First-principles data

crystal, space group, theory, total magnetic moment [μB/formula unit]
rhombohedral Lu2Te3 (lutetium(III) telluride), #148, r2SCAN, 0.00